Within PBEsol, Hf$_2$TiVMo$_8$ (space group P$\bar{4}$m2) is found to have a unit cell volume (Z = 1) of 201.9 Å³ and a volume per atom of 16.83 Å³.
CuPt-ordered In2PAs (space group R3m) was studied in PBEsol, where its unit cell volume (hexagonal axes) equals 321.5 Å³, its number of formula units Z equals 3 and its volume per atom equals 26.79 Å³.
Within r2SCAN, Zr$_6$C$_5$ (space group C2/m) is found to have a volume of the conventional unit cell of 315.5 Å³ and a number of formula units Z of 2.
Within r2SCAN, TcRuSi (space group Pnma) is found to have a cell volume of 161.5 Å³ and a number of formula units Z of 4.
CaAgI$_5$Br (space group P1) was studied in PBEsol, where its volume of the conventional unit cell (Z = 1) equals 291.5 Å³.
ZrWHf$_2$N$_4$ (space group P$\bar{3}$m1) was studied in PBE, where its unit cell volume (8 atoms) equals 93.51 Å³.
Within r2SCAN, ZrTaNi$_2$Ge$_4$ (space group P4mm) is found to have a cell volume (8 atoms) of 123.3 Å³.
Within TM, WCu (space group P6$_3$/mmc) is found to have a volume of the conventional unit cell of 59.56 Å³ and a number of atoms in the cell of 4.
Within HSE06, Sn2TaSb3O12 (space group P1) is found to have a cell volume (18 atoms) of 230.9 Å³ and a volume per atom of 12.83 Å³.
Within PET-MAD-S 1.6 (machine-learned potential), HfWTi$_2$O$_8$ (space group Pmm2) is found to have a cell volume V (12 atoms) of 210.5 Å³.
KCd2Cl5 (space group Cmcm) was studied in r2SCAN+rVV10, where its unit cell volume equals 822.4 Å³ and its number of formula units Z equals 4.
PdNi$_6$ (space group R$\bar{3}$m) was studied in r2SCAN, where its volume of the conventional unit cell (hexagonal axes, 21 atoms) equals 237.4 Å³.
Within r2SCAN, LaCoH$_5$ (space group Immm) is found to have a volume of the conventional unit cell of 123.5 Å³ and a number of formula units Z of 2.
Within HSEsol, HoAu2 (space group I4/mmm) is found to have a cell volume V (6 atoms) of 119.0 Å³ and a volume per atom of 19.83 Å³.
D022-Mn$_3$Ga (space group I4/mmm) was studied in MACE-MPA-0 (machine-learned potential) (remark: not the ground state; doubtful: it relaxed to a cell whose proportions differ from the given one's by over 8%), where its cell volume equals 101.0 Å³ and its number of atoms in the cell equals 8.
Within r2SCAN+rVV10, Bi$_3$SbS$_6$ (space group P2$_1$/m) is found to have a unit cell volume (20 atoms) of 508.2 Å³ and a volume per atom of 25.41 Å³.
SrO2 (space group Cmcm) was studied in SevenNet-0 (machine-learned potential), where its unit cell volume (Z = 4) equals 217.5 Å³.
SrCdSi (space group I$\bar{4}$m2) was studied in r2SCAN, where its cell volume V (12 atoms) equals 319.9 Å³.
Cd3Hg3Se2Te4 (space group Cm) was studied in PET-OMAD-S (machine-learned potential), where its unit cell volume (24 atoms) equals 775.2 Å³.
Within r2SCAN, TaNi9Sb2 (space group P4/mmm) is found to have a conventional cell volume (12 atoms) of 149.2 Å³ and a volume per atom of 12.43 Å³.
Within optPBE-vdW, Cr2Pt (space group Fd-3m) is found to have a conventional cell volume (Z = 8) of 309.9 Å³ and a volume per atom of 12.91 Å³.
Within PBEsol, NaMgAs (space group P4/nmm) is found to have a unit-cell volume of 136.5 Å³ and a number of formula units Z of 2.
Within r2SCAN, francium astatide (FrAt) (space group Pm$\bar{3}$m) is found to have a unit cell volume of 110.2 Å³ and a number of formula units Z of 1.
Within LDA, ZrSnS2Se2 (space group Pm) is found to have a conventional cell volume (Z = 1) of 139.7 Å³ and a volume per atom of 23.29 Å³.
Within r2SCAN+rVV10, Ag$_2$CdSiTe$_2$Se$_2$ (space group Fmm2) is found to have a volume of the unit cell of 897.9 Å³ and a number of formula units Z of 4.
Within r2SCAN+rVV10, Sr$_2$Eu$_2$Bi$_2$O (space group I4/mmm) is found to have a cell volume of 420.8 Å³ and a number of atoms in the cell of 14.
Zn3SeTe2 (space group Pmm2) was studied in PBEsol, where its conventional cell volume equals 311.7 Å³ and its number of atoms in the cell equals 12.
UZr2S6 (space group P-31m) was studied in r2SCAN+rVV10, where its unit-cell volume equals 219.2 Å³, its number of formula units Z equals 1 and its volume per atom equals 24.35 Å³.
Within r2SCAN+rVV10, zinc aluminum telluride (ZnAl$_2$Te$_4$) (space group Pmn2$_1$) is found to have a cell volume V (Z = 2) of 427.4 Å³.
IrTi (space group Pm$\bar{3}$m) was studied in PBE, where its volume of the unit cell (Z = 1) equals 30.34 Å³.
Nb4Pd3Pt9 (space group Cm) was studied in PET-OMat-S (machine-learned potential), where its cell volume (Z = 2) equals 508.3 Å³.
Within HSE06, hexagonal gadolinium indate is found to have a conventional cell volume of 431.4 Å³ and a number of formula units Z of 6.